Simulation summary

stannite HgCu2SiTe4 (I-42m, tetragonal) | r²SCAN, quasi-harmonic to first order, at constant pressure, with the electrons' part, if any | heat capacity at constant pressure at 300 K by r2SCAN: 192.8 J/(mol K)
rhombohedral NbZrC2 (R-3m, rhombohedral) | r²SCAN, quasi-harmonic to first order, at constant pressure, with the electrons' part, if any | heat capacity at constant pressure at 300 K by r2SCAN: 76.8 J/(mol K)
rock-salt NaF (Fm-3m) | r²SCAN, quasi-harmonic to first order, at constant pressure, with the electrons' part, if any | heat capacity at constant pressure at 300 K by r2SCAN: 46.8 J/(mol K) [experimental value: heat capacity = 47.19 J/(mol K) (cubic, single crystal)]
hexagonal AlNb3C2 (P63/mmc, hexagonal) | r²SCAN, quasi-harmonic to first order, at constant pressure, with the electrons' part, if any | heat capacity at constant pressure at 300 K by r2SCAN: 118.8 J/(mol K)
rocksalt calcium oxide (CaO) | r²SCAN, quasi-harmonic to first order, at constant pressure, with the electrons' part, if any | heat capacity at constant pressure at 300 K by r2SCAN: 42.8 J/(mol K) [experimental value: heat capacity = 42.8 J/(mol K) (lime, 298 K)]
tetragonal AlInMg2Er2La2 (P-4m2, tetragonal) | r²SCAN, quasi-harmonic to first order, at constant pressure, with the electrons' part, if any | heat capacity at constant pressure at 300 K by r2SCAN: 198.4 J/(mol K)
orthorhombic Cr2BaO4 (Pmmn, orthorhombic) | r²SCAN, quasi-harmonic to first order, at constant pressure, with the electrons' part, if any | heat capacity at constant pressure at 300 K by r2SCAN: 135.1 J/(mol K)
tetragonal AcC2 (I4/mmm, tetragonal) | r²SCAN, quasi-harmonic to first order, at constant pressure, with the electrons' part, if any | heat capacity at constant pressure at 300 K by r2SCAN: 60.6 J/(mol K)
BaZnO2 (P3121) | r²SCAN, quasi-harmonic to first order, at constant pressure, with the electrons' part, if any | heat capacity at constant pressure at 300 K by r2SCAN: 87.6 J/(mol K)
Al2SiO5 (Pmmn) | r²SCAN, quasi-harmonic to first order, at constant pressure, with the electrons' part, if any | heat capacity at constant pressure at 300 K by r2SCAN: 123.2 J/(mol K) [experimental value: Al2SiO5 (sillimanite, Pnma): heat capacity = 122.2 J/(mol K) (298 K)]
tetragonal Al5Ni4Mn7 (P4mm, tetragonal) | r²SCAN, quasi-harmonic to first order, at constant pressure, with the electrons' part, if any | heat capacity at constant pressure at 300 K by r2SCAN: 376 J/(mol K)
cubic CuMoTi2 (Fm-3m, cubic) | r²SCAN, quasi-harmonic to first order, at constant pressure, with the electrons' part, if any | heat capacity at constant pressure at 300 K by r2SCAN: 96.0 J/(mol K)